Simulation summary

| crystal | space group | functional | result |
|---|---|---|---|
| RbCu₃Se₂ | P3̄m1 | r2SCAN+rVV10 | ab-plane hole mass 0.67 m_0; hole effective mass along c 1.5 m_0 |
| BaGa₂Sb | P4mm | PET-OMat-S (machine-learned potential) | lowest q = 0 optical phonon frequency ν_opt (minus sign if imaginary) 67.44 cm-1 |
| CaMnTi(PO₄)₃ | Cc | r2SCAN+U | average self-force constant of Ca 112 N/m; average self-force constant of Mn 342 N/m; average self-force constant of Ti 383 N/m; average self-force constant of P 987 N/m; average self-force constant of O 346 N/m |
| MgNiPdZn | I-4m2 | DFT (r2SCAN) | lightness (L*) 81; CIE a* 0.00; b* value 0.00; C* (CIELAB color) 0.00 |